Calculated properties

compound  space group  functional  remark  result
monoclinic titanium tin oxide TiSnO₄  Cm  r²SCAN  signs depend on the cell's orientation  electrons' part of the Pockels coefficient (r33) 0.71 pm/V; electrons' part of the Pockels coefficient (r42) 0.39 pm/V; electrons' part of the Pockels coefficient (r11) -0.38 pm/V; electrons' part of the Pockels coefficient (r62) -0.16 pm/V; electrons' part of the Pockels coefficient (r13) 0.13 pm/V; electrons' part of the Pockels coefficient (r51) 0.19 pm/V
cubic indium gallium phosphide In₇GaP₈  F-43m  r2SCAN and r2SCAN+rVV10  signs depend on the cell's orientation  electrons' part of the Pockels coefficient (r41) 2.92 pm/V
orthorhombic CaO₁₀P₂Ti₂  Fdd2  r²SCAN  signs depend on the cell's orientation  electrons' part of the Pockels coefficient (r33) -2.64 pm/V; electrons' part of the Pockels coefficient (r51) -2.22 pm/V; electrons' part of the Pockels coefficient (r13) -2.04 pm/V; electrons' part of the Pockels coefficient (r23) -0.52 pm/V; electrons' part of the Pockels coefficient (r42) -0.46 pm/V
orthorhombic strontium aluminum oxide SrAl₄O₇  Pmn2₁  r²SCAN  signs depend on the cell's orientation  electrons' part of the Pockels coefficient (r33) 0.33 pm/V; electrons' part of the Pockels coefficient (r23) -0.15 pm/V; electrons' part of the Pockels coefficient (r51) 0.11 pm/V; electrons' part of the Pockels coefficient (r42) -0.15 pm/V; electrons' part of the Pockels coefficient (r13) 0.11 pm/V
tetragonal zinc beryllium telluride Zn₃BeTe₄  I-42m  r2SCAN and r2SCAN+rVV10  signs depend on the cell's orientation  electrons' part of the Pockels coefficient (r63) 2.48 pm/V; electrons' part of the Pockels coefficient (r41) 2.51 pm/V
cubic magnesium zinc oxide Mg₃ZnO₄  P-43m  r²SCAN  signs depend on the cell's orientation  electrons' part of the Pockels coefficient (r41) 0.70 pm/V
orthorhombic yttrium aluminum telluride YAlTe₃  Ama2  r2SCAN and r2SCAN+rVV10  signs depend on the cell's orientation  electrons' part of the Pockels coefficient (r33) 2.05 pm/V; electrons' part of the Pockels coefficient (r51) -1.33 pm/V; electrons' part of the Pockels coefficient (r23) -0.12 pm/V; electrons' part of the Pockels coefficient (r13) -1.34 pm/V; electrons' part of the Pockels coefficient (r42) -0.09 pm/V
monoclinic AsBiN  Cm  r2SCAN and r2SCAN+rVV10  signs depend on the cell's orientation  electrons' part of the Pockels coefficient (r21) 6.26 pm/V; electrons' part of the Pockels coefficient (r62) 6.22 pm/V; electrons' part of the Pockels coefficient (r11) -6.22 pm/V; electrons' part of the Pockels coefficient (r31) -4.14 pm/V; electrons' part of the Pockels coefficient (r53) -1.35 pm/V; electrons' part of the Pockels coefficient (r33) 0.74 pm/V
tetragonal O₄SiZn₂  I-42d  r²SCAN  signs depend on the cell's orientation  electrons' part of the Pockels coefficient (r63) -0.08 pm/V; electrons' part of the Pockels coefficient (r41) -0.09 pm/V